r2SCAN gives HfIn$_5$Rh$_6$ (space group Cmmm) a nearest-neighbour bond length d(Hf–Rh) of 2.77 Å and a nearest-neighbour bond length d(Rh–In) of 2.77 Å.
r2SCAN gives AgY$_3$Zn$_8$ (space group R3m) an EFG V$_{zz}$ (Ag) of 0.29 ×10²¹ V/m² and an Ag-site field-gradient asymmetry parameter of 0.00.
r2SCAN gives AlAu$_3$Sn (space group C2/m) a calculated fundamental gap including spin–orbit effects of 0.00 eV.
HSE06 predicts that Rb$_2$Ni(SeO$_4$)$_2$·6H$_2$O (010) (space group P2$_1$/c) (O-terminated, with OH beneath, from the bulk band edges) has a surface EA of 2.10 eV.